DFT results

Sr2TcH6 (Fm-3m) | HSE06 | sizes of the largest moments within atomic spheres (Tc): 0.43 μB